DFT-r2SCAN run on La₄O₇S₃Si₂ (I4₁/amd, #141) finished: energy above hull = 0.0 meV/atom, cohesive energy = 6.58 eV/atom, density = 5.10 g/cm³ [lab value: density = 5.18 g/cm³ (tetragonal, single crystal, calculated from X-ray cell)]
SCAN0 run on ordered Hg₀.₇₅Cd₀.₂₅Se₀.₅Te₀.₅ (R3m, #160), lattice parameters set to Hg₃ZnSe₂Te₂ values finished: calculated smallest direct gap = 0.567 eV
DFT-HSE06 run on MnPtRhSn (F4̄3m, #216) finished: lowest optical phonon at the zone centre (negative if imaginary) = 116.7 cm⁻¹
r2SCAN + SOC run on GeO₅SnSr (C2/c, #15), electron transport finished: Seebeck coefficient at 600 K (doping 1e+18 per cm³) = -449 μV/K, Seebeck coefficient at 600 K (doping 1e+19 per cm³) = -256 μV/K, Seebeck coefficient at 600 K (doping 1e+20 per cm³) = -95 μV/K
PBE0 run on AlN, Sc_{Al}-v_{N} associate (remark: at or just beyond a band edge in HSE06) finished: transition level above valence band (-2/-3) = 6.08 eV, transition level below conduction band (-2/-3) = 0.24 eV
DFT-r2SCAN run on M-ErO₄Ta, temp. 300 K finished: cubic forces at classical thermal displacements percent of harmonic = 14, four phonon percent of heat carrying phonons scattering = 5, tunnelling percent of conductivity = 7
DFT-PBEsol run on AlHF2 (C2/c) finished: volume = 10.5 Å³ per atom
DFT-r2SCAN run on Cu₂LaPt₃ (Cmmm, #65) finished: electron-phonon coupling constant λ = 0.331, electrons' mean free path at 300 K = 9.653 nm